HfSnO4 [No. 166]
functional: PBEsol
unit cell volume (hexagonal axes): 194.1 Å³
number of formula units Z: 3